{"formula": "orthorhombic platinum digermanide (PtGe2)", "sg": "Cmce, No. 64", "xc": "LDA", "unit-cell volume [Å³]": 413.2, "number of formula units Z": 8}
{"formula": "GdCuGe24Si32BP5", "sg": "P1", "xc": "r2SCAN", "conventional cell volume (Z = 1) [Å³]": 1328}
{"formula": "trigonal antimony telluroiodide (SbTeI)", "sg": "P3m1, No. 156", "xc": "rev-vdW-DF2", "cell volume [Å³]": 108.7, "number of atoms in the cell": 3}
{"formula": "hexagonal Fe7Ni", "sg": "P-6m2, No. 187", "xc": "PBEsol", "volume of the conventional unit cell (8 atoms) [Å³]": 79.60, "volume per atom [Å³]": 9.950}
{"formula": "monoclinic hafnium trisulfide (HfS3)", "sg": "P21/m, No. 11", "xc": "PET-OMAD-S+D3(BJ) (machine-learned potential)", "unit cell volume [Å³]": 150.3, "number of atoms in the cell": 8, "volume per atom [Å³]": 18.79}
{"formula": "PbMn3InAl7Te16", "sg": "P1", "xc": "HSE06", "cell volume (28 atoms) [Å³]": 928.2, "volume per atom [Å³]": 33.15}
{"formula": "ErO6RuSr2 double perovskite", "xc": "PBE", "cell volume [Å³]": 275.8, "number of atoms in the cell": 20}
{"formula": "tetragonal Al2MgY3", "sg": "P4/mmm, No. 123", "xc": "PET-MAD-S 1.6 (machine-learned potential)", "unit cell volume (6 atoms) [Å³]": 148.9}
{"formula": "orthorhombic MgMo2O12Ta2Ti", "sg": "Cmmm, No. 65", "xc": "r2SCAN+rVV10", "unit-cell volume [Å³]": 400.0, "number of formula units Z": 2}
{"formula": "tetragonal GeNSc3", "sg": "P4/mbm, No. 127", "xc": "r2SCAN", "unit-cell volume [Å³]": 165.2, "number of formula units Z": 2}
{"formula": "RuBrCl3", "sg": "C2/m", "xc": "r2SCAN+rVV10", "cell volume [Å³]": 482.8, "number of formula units Z": 4}
{"formula": "tetragonal Cs3O4Tc", "sg": "I-42m, No. 121", "xc": "MACE-MPA-0 (machine-learned potential)", "unit cell volume (16 atoms) [Å³]": 411.9}